Task: estimate the DFT (r2SCAN) result for NbCoCu (space group Imma) (remark: another spin order may be lower).
Answer: magnetic moment 1.69 μB per formula unit

Q: What does DFT (r2SCAN) give for tetragonal CoPt₂Ni (space group P4/mmm, #123)?
A: The total magnetic moment is 3.72 μB/formula unit.